Calculated properties

Nb5Pt3 [Cmmm] was studied in PBEsol, where its lowest optical phonon at the zone centre (negative if imaginary) equals 67.26 cm⁻¹.

Pt3VMg2Sb3 [Cc, monoclinic] was studied in r2SCAN, where its field gradient Vzz (V) equals -0.69 ×10²¹ V/m², its field gradient's asymmetry (V) equals 0.69, its quadrupole coupling size (V) equals 0.868 MHz and its highest NQR line (V) equals 0.177 MHz.